r2SCAN predicts that a BiCu<sub>3</sub>Se<sub>4</sub>(102) slab [I-42m] (outermost layer Se, subsurface BiCu<sub>3</sub>Se<sub>2</sub>) has a work function φ of 5.13 eV.

r2SCAN predicts that a Ba<sub>3</sub>ZnIn(010) slab [Cmcm] has a work function φ of 2.36 eV.

r2SCAN gives the (101) surface plane of Ni<sub>2</sub>B (dinickel boride) [I4/mcm] (ISPIN = 1) a work function φ of 4.89 eV.

r2SCAN gives the (101) surface of Ba2PdGa10 [I4/mmm] (ending in half a plane of Ba over Ga and Pd) a work function φ of 2.86 eV.

r2SCAN gives a GeSiTe<sub>3</sub>(0001) slab [P-31m] a work function φ of 5.12 eV.

r2SCAN+D3(BJ) predicts that the (0001) surface of Pt2AuAg3 [P-3m1] (7.1 Å film) (remark: doubtful) has a work function φ of 4.86 eV.

r2SCAN predicts that a Zr<sub>4</sub>WMoC<sub>2</sub>N<sub>2</sub>(001) slab [Pmma] has a work function φ of 2.29 eV.

HSE06 gives a NbMnIrAl(110) slab [F-43m] (4.3 Å thick) (remark: doubtful) a work function φ of 4.41 eV.